We ran r2SCAN+DMFT at 600 K with a fixed double counting, paramagnetic on Ca2NiCoN2 (Pmmm) (double counting: fixed, bands: r2scan, kelvin: 600) and found that its energy gap from paramagnetic DMFT is 0.0 eV and its DMFT long-time local moment along one axis in the paramagnetic state, maximum over sites is 1.00 μB.

We ran r2SCAN+DMFT at 600 K with a fixed double counting, paramagnetic on BaMoO3 (P63/mmc) (double counting: fixed, bands: r2scan, kelvin: 600) and found that its energy gap from paramagnetic DMFT is 0.0 eV.